formula, space group, functional, formation energy per atom [eV per atom]
Ag9 Al2 Mg1, No. 123, r2SCAN meta-GGA, -0.06
Ca2LaCu2GaO7, P1, r2SCAN meta-GGA, -2.35